Simulation summary

Q: What does r2SCAN+SOC give for holes in Cs2NaErCl6 (Fm-3m)?
A: The S at carrier concentration 1e+18 cm⁻³ and T = 300 K is 736 μV/K, the S at carrier concentration 1e+19 cm⁻³ and T = 300 K is 538 μV/K, the S at carrier concentration 1e+20 cm⁻³ and T = 300 K is 341 μV/K and the S at carrier concentration 1e+21 cm⁻³ and T = 300 K is 149 μV/K.

Q: What does r2SCAN+SOC give for electrons in the conduction band of monoclinic FLiO4SiSr2 (No. 11)?
A: The S at carrier concentration 1e+18 cm⁻³ and T = 300 K is -401 μV/K, the S at carrier concentration 1e+19 cm⁻³ and T = 300 K is -210 μV/K and the S at carrier concentration 1e+20 cm⁻³ and T = 300 K is -67 μV/K.

Task: estimate the HSE06+SOC result for electrons in K4SiO4 (P21/c).
Answer: S at carrier concentration 1e+18 cm⁻³ and T = 300 K -402 μV/K, S at carrier concentration 1e+19 cm⁻³ and T = 300 K -211 μV/K and S at carrier concentration 1e+20 cm⁻³ and T = 300 K -68 μV/K

Q: What does HSE06+SOC give for electrons in Ag2TeS3 (Cc)?
A: The S at carrier concentration 1e+18 cm⁻³ and T = 300 K is -570 μV/K, the S at carrier concentration 1e+19 cm⁻³ and T = 300 K is -373 μV/K, the S at carrier concentration 1e+20 cm⁻³ and T = 300 K is -181 μV/K and the S at carrier concentration 1e+21 cm⁻³ and T = 300 K is -53 μV/K.